{"formula": "Co6Nb3Ta4", "sg": "R-3m", "xc": "r²SCAN", "formation energy relative to the convex hull [meV atom⁻¹]": 54, "cohesive energy (E_coh) [eV/atom]": 6.23, "N(E_F) [per eV per atom]": 0.91, "bare electronic specific heat coefficient γ [mJ/(mol K²)]": 27.8, "crystal density [g/cm³]": 12.2, "DFT+SOC formation energy [eV/atom]": -0.118}
{"formula": "RhPdAg4", "sg": "Pmmm", "xc": "PBEsol+DMFT", "electronic specific heat coefficient [mJ/(mol K²)]": 14.130}
{"formula": "PdNiSn2", "sg": "P-3m1", "xc": "PBEsol+DMFT", "electronic specific heat coefficient [mJ/(mol K²)]": 5.576}
{"formula": "Al2MgGeN4", "sg": "I-42m", "xc": "r²SCAN", "S_vib(50 K) [J/(mol K)]": 1.6, "S_vib(100 K) [J/(mol K)]": 12.8, "S_vib(200 K) [J/(mol K)]": 52.0, "S_vib(298 K) [J/(mol K)]": 94.4, "S_vib(600 K) [J/(mol K)]": 202.4, "S_vib(1000 K) [J/(mol K)]": 296.8}
{"formula": "Al4PdSi", "sg": "I4_1/amd", "xc": "r²SCAN", "formation energy relative to the convex hull [meV atom⁻¹]": 4, "cohesive energy (E_coh) [eV/atom]": 4.19, "N(E_F) [per eV per atom]": 0.26, "bare electronic specific heat coefficient γ [mJ/(mol K²)]": 3.60, "crystal density [g/cm³]": 3.86}
{"formula": "ordered Ge0.5Si0.5", "sg": "R-3m", "xc": "self-consistent phonons (a learned potential corrected by r2SCAN, on DFT's structure as the potential relaxed it when warm)", "dynamical stabilization temperature (SCPH, r2SCAN-corrected potential) [K]": 0.0, "SCPH anharmonicity σ at T = 300 K excluding zero-point fluctuations (interatomic potential corrected to the r2SCAN level)": 0.14, "static frequency of the softest cell-doubling mode at 300 K (SCPH, r2SCAN-corrected potential) [cm^-1]": 69, "static frequency of the lowest Γ-point optical phonon at 300 K from SCPH with an r2SCAN-corrected potential [cm^-1]": 83, "lowest static phonon frequency in the supercell at 300 K (SCPH, r2SCAN-corrected potential) [cm^-1]": 43, "vibrational entropy at 300 K from SCPH with an r2SCAN-corrected machine-learning potential [J/(mol K)]": 24.9}
{"formula": "Al3Ag", "sg": "Pmmm", "xc": "PET-OMAD-S (machine-learned potential)", "min. optical phonon freq. at Γ (imag. as negative) [cm^-1]": 103.2, "mean linear expansion coefficient α at 300 K [ppm/K]": 19.15, "Grüneisen γ(300 K)": 2.146, "constant-pressure heat capacity at 300 K [J/(mol K)]": 96.48, "standard entropy at 298.15 K [J/(mol K)]": 129.12}
{"formula": "Ir7Sc4Ge6", "sg": "Im-3m", "xc": "r²SCAN", "gravimetric heat capacity (T = 300 K) [J/(g K)]": 0.209, "electronic heat capacity [J/(mol K)]": 5}